InBP2 [P3m1], lattice fixed to that of GaBP2; DFT (PBEsol); electronic density of states near the Fermi level (within about 0.2 eV): 0.200 states/eV per atom; mean Fermi velocity ⟨vF⟩: 3.779 10⁵ m/s
Rb4VS4 [P-43m], +1% biaxial strain in the (110) plane; DFT (PBE); electronic density of states near the Fermi level (within about 0.2 eV): 0.583 states/eV per atom; spin polarization ratio near the Fermi energy: 100 %; largest single-site spin moment (m_max): 0.958 μB; energy difference ΔE with respect to the unstrained lattice: 0.407 meV atom⁻¹; mean in-plane stress σ∥ (positive = tensile): 0.221 GPa